[r2SCAN] La2MoO6 [I41/acd, tetragonal], at 300 K: phonon thermal conductivity along the a axis = 3.5 W/mK, lattice thermal conductivity κ_l in the b direction = 3.5 W/mK, phonon thermal conductivity parallel to c = 2.4 W/mK